optB88-vdW gives the (100) surface of Ba3Pd4Zn4 in I-43m (7.9 Å film) a D(E) averaged from about 0.2 eV below to about 0.2 eV above EF of 0.479 states/eV per atom.